DFT results

Fe$_4$Sc$_2$Si$_4$Zr [Immm, orthorhombic] / r²SCAN / resistivity–mean free path product along the worst axis: 51.3 ×10⁻¹⁶ Ω m²
BiN$_2$U$_2$ [I4/mmm, tetragonal] / r²SCAN / resistivity–mean free path product along the worst axis: 63.1 ×10⁻¹⁶ Ω m² / transport spin polarization: 32 %